DFT results

| Compound | Symmetry | Method | Result |
|---|---|---|---|
| BaNi2O2 | I41/amd | r2SCAN | volume of the conventional unit cell (20 atoms) 321.4 Å³; volume per atom 16.07 Å³ |
| TiHg₂ | P6₃/mmc, no. 194 | r2SCAN | volume of the conventional unit cell (6 atoms) 123.2 Å³; volume per atom 20.54 Å³ |
| CoPO | P2₁3, no. 198 | PBEsol | volume of the conventional unit cell 122.4 Å³; number of formula units Z 4 |
| TiAl3-type VPt₃ | - | r2SCAN | volume of the conventional unit cell 118.1 Å³; number of formula units Z 2; volume per atom 14.77 Å³ |
| Sn₃CdHgSe₅ | Cm, no. 8 | PBE | volume of the conventional unit cell 531.2 Å³; number of atoms in the cell 20; volume per atom 26.56 Å³ |
| Ti2Al3Ru3 | R-3m | PBEsol | volume of the conventional unit cell (hexagonal axes, Z = 6) 696.2 Å³ |
| ordered InAs₀.₅Sb₀.₅ | P3m1, no. 156 | PBEsol | volume of the conventional unit cell 125.6 Å³; number of atoms in the cell 4 |
| Ir₂TiIn | P4/mmm, no. 123 | r2SCAN | volume of the conventional unit cell 63.64 Å³; number of atoms in the cell 4 |
| V₂TiMoO₈ | Cmmm, no. 65 | SevenNet-0 (machine-learned potential) | volume of the conventional unit cell (Z = 2) 259.8 Å³; volume per atom 10.83 Å³ |
| BiInO3 | C2/m | SevenNet-0 (machine-learned potential) | volume of the conventional unit cell (20 atoms) 308.3 Å³ |
| ordered SrScAgTe₀.₅Se₂.₅ | Cm, no. 8 | PET-OMat-S+D3(BJ) (machine-learned potential) | volume of the conventional unit cell 574.6 Å³; number of atoms in the cell 24; volume per atom 23.94 Å³ |
| CoIn₆Bi₂ | P6̄2m, no. 189 | r2SCAN | volume of the conventional unit cell (9 atoms) 229.7 Å³; volume per atom 25.52 Å³ |